{"compound": "monoclinic NaHg(SO4)F", "space_group": "C2/c", "method": "r2SCAN shifted to the HSE06 gap", "onset of direct absorption at 1 per μm [eV]": 4.57, "calculated onset above band gap [eV]": 0.86, "onset of direct absorption at 10 per μm [eV]": 5.25, "direct absorption at 589 nm [per μm]": 0.00, "efficiency of an ideal solar cell 0.5 μm thick by direct absorption [%]": 0.0}
{"compound": "orthorhombic Ga2Al3P3Se3", "space_group": "Pmc21", "method": "r2SCANh", "volume [Å³/atom]": 22.5}
{"compound": "orthorhombic NbCo2B4", "space_group": "Immm", "method": "r²SCAN", "interband ε2 (3 eV)": 14, "interband ε2 (5 eV)": 12}
{"compound": "C22H24Cl2Cu2F2N4O12", "space_group": "P-1", "method": "r2SCAN+rVV10", "mean Bader charge (F) [e]": -0.70}
{"compound": "P2/c InNbO4(11-1) on P63mc CdSe(10-10)", "method": "r2SCAN+rVV10", "work of separation [J/m²]": 0.564, "shortest distance across [Å]": 2.26, "interface dipole [eV]": 0.139}
{"compound": "rock-salt baria", "system": "O 1s", "method": "HSE06", "binding energy from the valence band top [eV]": 525.76}
{"compound": "tetragonal YbCr4Al8", "space_group": "I4/mmm", "method": "r²SCAN", "elastic constant (C11) [GPa]": 222, "elastic constant (C12) [GPa]": 23.0, "elastic constant (C13) [GPa]": 37.8, "elastic constant (C33) [GPa]": 171, "elastic constant (C44) [GPa]": 84.4, "elastic constant (C66) [GPa]": 66.6}
{"compound": "monoclinic pentasodium triphosphate", "space_group": "C2/c", "method": "r²SCAN", "strongest infrared line [cm-1]": 873, "strongest infrared line's intensity [km/mol]": 1164, "total infrared intensity [km/mol]": 8028, "highest polar longitudinal frequency [cm-1]": 1246}
{"compound": "1T-hafnium(IV) telluride", "space_group": "P-3m1", "method": "r2SCAN+rVV10", "mean Bader charge (Hf) [e]": 1.82, "mean Bader charge (Te) [e]": -0.91}
{"compound": "triclinic Ag2OF3", "space_group": "P-1", "method": "r2SCAN+rVV10 and HSE06", "highest polar longitudinal frequency [cm-1]": 559}
{"compound": "tetragonal Cu5ZnAl2", "space_group": "I41/amd", "method": "r²SCAN", "daylight through a 10 nm film [%]": 45, "width of hyperbolic range [eV]": 0.00, "mean interband ε2 from 800 to 2500 nm": 2.9}
{"compound": "triclinic Ba(AsF6)F", "space_group": "P-1", "system": "CB electrons", "method": "r2SCAN+SOC", "Seebeck coefficient at 300 K (doping 1e+18 per cm³) [μV/K]": -492, "Seebeck coefficient at 300 K (doping 1e+19 per cm³) [μV/K]": -296, "Seebeck coefficient at 300 K (doping 1e+20 per cm³) [μV/K]": -123, "Seebeck coefficient at 300 K (doping 1e+21 per cm³) [μV/K]": -30}